Computed values

Formula	Space group	System	measured	Theory	Remark	Result
GeO2	P3121	Ru migration by the interstitial mechanism, α-quartz, charge +2, unpaired electrons: 2	-	HSE	If the spin changes on the way, to 4 unpaired electrons, the barrier in r2SCAN could be as low as 0.44 eV; If the spin changes on the way, to 4 unpaired electrons, the barrier in HSE06 could be as low as 0.42 eV	migration energy (E_m) parallel to [0 0 1] 0.64 eV
Sc3IrO	Cmcm	-	-	r²SCAN	-	orbital-resolved DOS at E_F for Sc 3d (eV⁻¹ per Sc atom) 0.81; orbital-resolved DOS at E_F for Ir 5d (eV⁻¹ per Ir atom) 0.36; orbital-resolved DOS at E_F for O 2p (eV⁻¹ per O atom) 0.034
SrReCl6	R-3	-	-	r2SCAN+rVV10	-	calculated direct gap E_g^dir 1.87 eV; calculated band-gap energy (incl. SOC) 1.60 eV
Rb2HfO3	Cmcm	-	-	r²SCAN	-	principal EFG component V_zz at the Rb site -3.22 ×10²¹ V/m²; Rb quadrupolar asymmetry parameter η_Q 0.77; unsigned quadrupole coupling constant (QCC) of Rb 10.4 MHz; max. NQR freq. (Rb) 5.69 MHz; principal EFG component V_zz at the Hf site 13.5 ×10²¹ V/m²; Hf quadrupolar asymmetry parameter η_Q 0.95
P-doped NiSi(101)/Si(111) interface (P on Si site)	-	2D concentration of 1.95×10¹⁴ atoms per cm²	-	r²SCAN	an idealized interface; this method failed its lab check	segregation energy from bulk Si -1.28 eV; interface segregation energy with respect to a bulk-like site in NiSi -1.06 eV; relative solute energy in bulk NiSi (solute in bulk Si taken as zero) -0.22 eV; change in n-type Schottky barrier height (doped − undoped) 0.02 eV
BaCuGa3	I4mm	-	-	r²SCAN	-	11 component of the elastic stiffness tensor in Voigt notation 107 GPa; 12 component of the elastic stiffness tensor in Voigt notation 21.6 GPa; 13 component of the elastic stiffness tensor in Voigt notation 45.4 GPa; 33 component of the elastic stiffness tensor in Voigt notation 85.6 GPa; 44 component of the elastic stiffness tensor in Voigt notation 48.0 GPa; 66 component of the elastic stiffness tensor in Voigt notation 29.5 GPa
Sr4CrMoO8	C2/m	-	-	r2SCAN+U	-	G 79.3 GPa; elastic modulus 200 GPa; Poisson's ratio 0.26; mass per unit volume 5.44 g/cm3; bulk modulus B 138 GPa; universal elastic anisotropy index 0.16
Mo2Mn2CuAl2B2	Cmmm	-	-	r²SCAN	-	mass per unit volume 6.67 g/cm3; ΔE vs. competing phases 66 meV atom⁻¹; cohesive energy E_c 4.92 eV per atom; electronic density of states at the Fermi level N(E_F) 0.31 per eV per atom
cobalt monosulfide	F-43m	-	-	r2SCAN+rVV10	-	density of states within about 0.2 eV of the Fermi energy 1.076 states/eV per atom; average electron speed at the Fermi level 4.561 10⁵ m/s
Sc2ZrFeCu2Al3	Amm2	-	-	r²SCAN	-	volume per atom 17 A^3/atom
Ag8NiSn3Te4S8	Cm	-	-	r2SCAN+rVV10	-	mass per unit volume 5.52 g/cm3; ΔE vs. competing phases 123 meV atom⁻¹; cohesive energy E_c 3.32 eV per atom; electronic density of states at the Fermi level N(E_F) 0.28 per eV per atom
CuAlSnS4	Imma	300 K	-	r²SCAN	-	third-order force as a percentage of the second-order force for classical thermal displacements 17; percent 4-phonon contribution to τ⁻¹ of heat-carrying phonons 7; percentage contribution of tunneling to thermal conductivity 4
V5Sn	Cmmm	-	-	r²SCAN	-	⟨V_Bader⟩(V) 13.3 Å³; ⟨V_Bader⟩(Sn) 21.4 Å³
Ba2La2O5	Pnma	300 K	-	r²SCAN	-	lattice heat conductivity 1.2 W/(m K); lattice thermal conductivity without isotope scattering 1.2 W/(m K); polycrystalline lattice thermal conductivity (100 nm grain size) 1.1 W/(m K); lattice thermal diffusivity 0.67 mm²/s; ρc_v 1.79 MJ/(m³ K); heat-capacity-weighted anharmonic phonon linewidth as a percentage of frequency 6.0
ScAuSn	P6_3mc	-	-	r²SCAN	-	principal EFG component V_zz at the Sc site 0.33 ×10²¹ V/m²; Sc quadrupolar asymmetry parameter η_Q 0.00; unsigned quadrupole coupling constant (QCC) of Sc 1.77 MHz; max. NQR freq. (Sc) 0.378 MHz; principal EFG component V_zz at the Sn site 9.16 ×10²¹ V/m²; Sn quadrupolar asymmetry parameter η_Q 0.00
Sr4Al6MoO16	I-4m2	n-type conduction	-	r2SCAN with spin–orbit coupling	The electrons are so heavy that they may hop rather than move in bands, which the calculation assumes	maximum S²σ/τ at 300 K 4.2 ×10¹⁰ W/(m K² s); maximum S²σ/τ at 600 K 3.3 ×10¹⁰ W/(m K² s); maximum S²σ/τ at 900 K 2.7 ×10¹⁰ W/(m K² s)
Pm-3m LaPb3(111) on P3121 BaZnO2(10-10)	-	-	-	r2SCAN+rVV10	-	shortest distance across the interface 2.09 Å; dipole potential step across the interface 1.14 eV
BaCa2P2	P-3m1	(10-12) surface plane	-	r2SCAN+rVV10	-	specific surface energy 0.7 J m-2
KGeF3	P2_1/m	(100) surface plane, film thickness 13.5 Å	-	GGA-PBEsol	-	calculated energy band gap 3.4 eV
33R-silicon carbide	-	start: r²SCAN	band gap 3.01 eV (33R, 4 K, indirect, exciton energy gap (exciton binding energy not added))	GW (G₀W₀@r2SCAN)	-	calculated energy band gap 3.7 eV
Nb6VGa	Pm-3	-	-	r²SCAN	-	G 70.2 GPa; elastic modulus 185 GPa; Poisson's ratio 0.32; mass per unit volume 8.17 g/cm3; bulk modulus B 172 GPa; universal elastic anisotropy index 0.11
ErAuSn (100) [F-43m] with a Ti5Si4 (001) [P4_12_12] overlayer	-	-	-	r2SCAN+rVV10	this method failed a lab check: work of separation	work of separation per unit area 2.90 J m-2
Sr2Rh3Ga5	Ibam	-	-	r²SCAN	-	⟨V_Bader⟩(Sr) 17.7 Å³; ⟨V_Bader⟩(Rh) 22.5 Å³; ⟨V_Bader⟩(Ga) 17.7 Å³
TiAuAl	F-43m	carriers: holes	-	full matrix elements in PBEsol, on HSE06's bands	-	hole mobility calculated with full matrix elements 15 cm²/Vs
Sc3Se4	C2/m	-	-	r²SCAN	-	electron-phonon interaction constant λ_el-ph 0.27; relative contribution of the three lowest phonon branches to λ 12 %; SC transition temperature (Tc) 0.00 K; anisotropic superconducting transition temperature 0.10 K; renormalized Sommerfeld coefficient γ_0(1 + λ_ep) 7.2 mJ/(K² mol of formula units); spin-summed density of states at the Fermi energy 0.35 per eV per atom
Ti6TaNb2	Ibam	-	-	r²SCAN	-	principal EFG component V_zz at the Ta site 14.3 ×10²¹ V/m²; Ta quadrupolar asymmetry parameter η_Q 0.96; unsigned quadrupole coupling constant (QCC) of Ta 1099 MHz; max. NQR freq. (Ta) 212 MHz; principal EFG component V_zz at the Nb site 5.40 ×10²¹ V/m²; Nb quadrupolar asymmetry parameter η_Q 0.57
Pd3NiCu2	P4/mmm	-	-	MS0	-	density of states within about 0.2 eV of the Fermi energy 0.502 states/eV per atom; near-E_F spin polarization -54.79 %; largest on-site spin moment 1.192 Bohr magnetons
CoNi2Pt	P4/mmm	-	-	GGA-PBEsol	-	electron-phonon resistivity at 300 K along the direction of highest conductivity 2.93 μΩ-cm; average current spin polarisation with electron–phonon scattering alone 83 %; unsigned mean current spin polarisation with phonon scattering alone 83 %; largest phonon-limited transport spin polarisation along any direction 83 %
Sr2FeTiO6	P4/mmm	-	-	r2SCAN+U	-	magnetic polarization J 0.40 T
Ta2MnCoIr2Zn2	P-4m2	-	-	r²SCAN	-	imaginary part of the interband dielectric function at 3 eV 21; imaginary part of the interband dielectric function at 5 eV 12
monoclinic ZrO2	P21/c	Ti on Zr's site next to Y on Zr's site	-	r²SCAN	-	(0/−) thermodynamic transition level above the valence band edge 0.11 eV; (−/2−) thermodynamic transition level above the valence band edge 3.62 eV
NdScO3 (101) [Pnma] with an Au (100) [Fm-3m] overlayer, fit 3	-	-	-	r2SCAN+rVV10 with HSE06 band edges	this method failed a lab check: a barrier's change between two metals on one substrate; 4f levels left out	n-type SBH 3.75 eV; p-type SBH 2.37 eV